Calculations on Heusler TiFe2Si with r²SCAN+rVV10 yield a unit cell volume of 178.7 Å³ and a number of atoms in the cell of 16.
With MACE-MPA-0 (machine-learned potential), we obtain for AgNi2VS4 [P-42m] a unit cell volume of 168.1 Å³, a number of formula units Z of 1 and a volume per atom of 21.02 Å³.
Calculations on PdNi2 [P-3m1] with PBEsol yield a unit cell volume (Z = 1) of 36.07 Å³.
With rVV10, we obtain for SnSeTe [P63mc] (remark: doubtful: it relaxed to a cell whose proportions differ from the given one's by over 8%) a unit cell volume of 179.7 Å³ and a number of atoms in the cell of 6.
Calculations on CsCu3Se2 [P-3m1] with r²SCAN yield a unit cell volume of 178.1 Å³ and a number of formula units Z of 1.
With r²SCAN+rVV10, we obtain for BeHfTe [P63/mmc] a unit cell volume of 250.9 Å³, a number of formula units Z of 4 and a volume per atom of 20.91 Å³.
Calculations on Zr4GaSb [P-6m2] with r²SCAN yield a unit cell volume of 125.5 Å³ and a number of atoms in the cell of 6.
With PBEsol, we obtain for CaCd2Zn2S5 [R3m] a unit cell volume (hexagonal axes, Z = 3) of 700.3 Å³.
Calculations on KAgB2O4 [Cm] with MACE-MPA-0 (machine-learned potential) yield a unit cell volume (Z = 2) of 259.5 Å³.
With r²SCAN, we obtain for Nb2CoRu5B2 [P4/mbm] a unit cell volume (Z = 2) of 253.0 Å³.
With HSE12, we obtain for AuInPd [F-43m] a unit cell volume (Z = 4) of 251.1 Å³.
With HSE06, we obtain for TlBiS2 [R-3m] a unit cell volume (hexagonal axes, 12 atoms) of 328.0 Å³.
Calculations on TiMoGe2 [Imm2] with BEEF-vdW yield a unit cell volume of 125.3 Å³, a number of atoms in the cell of 8 and a volume per atom of 15.67 Å³.
Calculations on MgLu3O [Pmmm] with HSE06 yield a unit cell volume (Z = 1) of 109.1 Å³.
Calculations on hcp Ar with HSE06+D3 yield a unit cell volume (2 atoms) of 84.96 Å³.
With PBE+U, we obtain for Gd3Zr2AlSn3 [P63/mcm] a unit cell volume of 452.2 Å³ and a number of formula units Z of 2.
With SCAN, we obtain for scheelite-type CaMoO4 [I41/a] a unit cell volume of 308.4 Å³ and a number of formula units Z of 4.
With r²SCAN, we obtain for Fe3Rh [P63/mmc] a unit cell volume of 103.0 Å³ and a number of atoms in the cell of 8.
With r²SCAN+rVV10, we obtain for MgInAlS4 [P3m1] a unit cell volume (7 atoms) of 154.3 Å³.
Calculations on CaPd4In6 [P-6m2] with r²SCAN yield a unit cell volume (Z = 1) of 229.1 Å³.
With optB88-vdW, we obtain for HfPt3S8 [P-3m1] a unit cell volume of 239.9 Å³, a number of formula units Z of 1 and a volume per atom of 19.99 Å³.
Calculations on TlMgYCl6 [P312] with HSE06 yield a unit cell volume of 281.6 Å³ and a number of atoms in the cell of 9.
With rev-vdW-DF2, we obtain for NiBN2 [P-6m2] a unit cell volume of 45.06 Å³ and a number of formula units Z of 1.
Calculations on Mo2Be3B2 [Cmmm] with r²SCAN yield a unit cell volume (14 atoms) of 140.1 Å³.
With MACE-MPA-0 (machine-learned potential), we obtain for GaAlNAs [Pmm2] (remark: doubtful: it relaxed to a cell whose proportions differ from the given one's by over 8%) a unit cell volume of 64.93 Å³ and a number of formula units Z of 1.
With SevenNet-l3i5 (machine-learned potential), we obtain for InGa2As3 [P63mc] a unit cell volume of 309.8 Å³, a number of formula units Z of 2 and a volume per atom of 25.81 Å³.
Calculations on L12 AuCu3 [Pm-3m] with PBE yield a unit cell volume (4 atoms) of 54.14 Å³ and a volume per atom of 13.53 Å³.
With r²SCAN, we obtain for Ag4O3 [I41/amd] a unit cell volume (Z = 4) of 452.0 Å³.
Calculations on Ag with WC yield a unit cell volume (4 atoms) of 67.01 Å³.
With SevenNet-0 (machine-learned potential), we obtain for Fe2CoPdB2 [Cm] a unit cell volume of 118.4 Å³ and a number of atoms in the cell of 12.
With r²SCAN+U+rVV10, we obtain for CsZnFe2Cl8 [C2/m] a unit cell volume of 656.2 Å³ and a number of formula units Z of 2.
With SevenNet-l3i5 (machine-learned potential), we obtain for PdNi6In3Sn2 [P-3m1] a unit cell volume (Z = 1) of 184.0 Å³.